Calculated properties

half-Heusler TiPtGe (space group F-43m)
functional: DFT (LDA)
unit cell volume: 202.5 Å³
number of formula units Z: 4

PtV3Hf2 (space group R-3m)
functional: HSEsol+SOC
unit cell volume (hexagonal axes, 18 atoms): 283.5 Å³